Computed values

r2SCAN gives Mg2AgPtSb2 [#115] a direction-averaged CLTE at 300 K of 13.41 ×10⁻⁶ K⁻¹, a thermodynamic Grüneisen parameter γth at 300 K of 1.754, a heat capacity at constant pressure (300 K) of 146.82 J/(mol K) and a S_298.15 of 221.76 J/(mol K).

PBEsol predicts that half-Heusler MgPtSb [F-43m] has a direction-averaged CLTE at 300 K of 11.43 ×10⁻⁶ K⁻¹, a thermodynamic Grüneisen parameter γth at 300 K of 1.824, a heat capacity at constant pressure (300 K) of 73.14 J/(mol K) and a S_298.15 of 108.84 J/(mol K).

PBEsol gives YSc3Ag4 [Im-3m] a direction-averaged CLTE at 300 K of 14.31 ×10⁻⁶ K⁻¹, a thermodynamic Grüneisen parameter γth at 300 K of 1.830, a heat capacity at constant pressure (300 K) of 202.88 J/(mol K) and a S_298.15 of 347.52 J/(mol K).

PET-OMAD-S (machine-learned potential) predicts that Y2VAsO8 [#119] has a direction-averaged CLTE at 300 K of 4.068 ×10⁻⁶ K⁻¹, a thermodynamic Grüneisen parameter γth at 300 K of 0.677, a heat capacity at constant pressure (300 K) of 224.2 J/(mol K) and a S_298.15 of 231.4 J/(mol K).